CsCuMgS2 (space group No. 67); TASK; excess of the minimum direct energy gap over Eg (DFT, TASK functional): 0.00 eV